{"formula": "La4Ni3Sn8", "sg": "Pmm2, No. 25", "xc": "r2SCAN", "ΔE_hull [meV atom⁻¹]": 1, "cohesive energy (E_coh) [eV/atom]": 4.42, "D(EF) [per eV per atom]": 0.45, "γ_bare [mJ/(mol K²)]": 16.1, "ρ [g/cm^3]": 7.48, "E_form (SOC) [eV/atom]": -0.707}